| Crystal | Space group | Functional | Result |
|---|---|---|---|
| Zr<sub>5</sub>Ir<sub>6</sub>In | Immm, No. 71 | r2SCAN meta-GGA | mean Bader charge (Zr) 1.72 e; mean Bader charge (Ir) -1.53 e; mean Bader charge (In) 0.58 e |
| Y<sub>2</sub>PtAl<sub>6</sub> | P-3m1, No. 164 | r2SCAN meta-GGA | mean Bader charge (Y) 1.51 e; mean Bader charge (Pt) -3.49 e; mean Bader charge (Al) 0.08 e |
| Ti<sub>2</sub>NbNi<sub>2</sub> | P4/mbm, No. 127 | r2SCAN meta-GGA | mean Bader charge (Ti) 1.28 e; mean Bader charge (Nb) 0.16 e; mean Bader charge (Ni) -1.35 e |
| Fr<sub>2</sub>NaYbF<sub>6</sub> | Fm-3m, No. 225 | r2SCAN meta-GGA | mean Bader charge (Fr) 0.93 e; mean Bader charge (Na) 0.91 e; mean Bader charge (Yb) 2.29 e; mean Bader charge (F) -0.84 e |
| KTl2BS3 | P21/m | r2SCAN+rVV10 | mean Bader charge (K) 0.83 e; mean Bader charge (Tl) 0.55 e; mean Bader charge (B) 1.73 e; mean Bader charge (S) -1.22 e |
| DyCd2 | P6/mmm | r2SCAN meta-GGA | mean Bader charge (Dy) 1.41 e; mean Bader charge (Cd) -0.71 e |
| Mg<sub>14</sub>ZnMnO<sub>16</sub> | P4/mmm, No. 123 | r2SCAN+U | mean Bader charge (Mg) 1.74 e; mean Bader charge (Zn) 1.30 e; mean Bader charge (Mn) 1.46 e; mean Bader charge (O) -1.70 e |
| NbPt<sub>9</sub>In<sub>2</sub> | P4/mmm, No. 123 | r2SCAN meta-GGA | mean Bader charge (Nb) 1.77 e; mean Bader charge (Pt) -0.44 e; mean Bader charge (In) 1.12 e |
| ScCrO<sub>2</sub>Br<sub>2</sub> | Pmm2, No. 25 | r2SCAN+U+rVV10 | mean Bader charge (Sc) 2.03 e; mean Bader charge (Cr) 1.74 e; mean Bader charge (O) -1.31 e; mean Bader charge (Br) -0.58 e |
| Bi4MnFe3O12 | P1 | r2SCAN+U | mean Bader charge (Bi) 1.94 e; mean Bader charge (Mn) 1.83 e; mean Bader charge (Fe) 1.89 e; mean Bader charge (O) -1.27 e |
| SmPtSi | I4<sub>1</sub>md, No. 109 | r2SCAN meta-GGA | mean Bader charge (Sm) 1.71 e; mean Bader charge (Pt) -1.96 e; mean Bader charge (Si) 0.26 e |
| Sr4Pd3Bi8 | P-4m2 | r2SCAN+rVV10 | mean Bader charge (Sr) 1.37 e; mean Bader charge (Pd) -0.67 e; mean Bader charge (Bi) -0.43 e |
| Ti3Al4C6 | R-3m | r2SCAN meta-GGA | mean Bader charge (Ti) 1.81 e; mean Bader charge (Al) 2.39 e; mean Bader charge (C) -2.50 e |
| V2CTe2 | P-3m1 | r2SCAN+rVV10 | mean Bader charge (V) 1.32 e; mean Bader charge (C) -1.79 e; mean Bader charge (Te) -0.43 e |
| K<sub>6</sub>IBr<sub>5</sub> | C2/m, No. 12 | r2SCAN+rVV10 | mean Bader charge (K) 0.84 e; mean Bader charge (I) -0.81 e; mean Bader charge (Br) -0.84 e |
| YAuZn<sub>2</sub> | Cmcm, No. 63 | r2SCAN meta-GGA | mean Bader charge (Y) 1.72 e; mean Bader charge (Au) -1.42 e; mean Bader charge (Zn) -0.15 e |